Simulation summary

[r2SCAN+rVV10] K3BiTe3 in P213: mean atoms-in-molecules (AIM) charge on K = 0.79 e, mean atoms-in-molecules (AIM) charge on Bi = 0.61 e, mean atoms-in-molecules (AIM) charge on Te = -0.99 e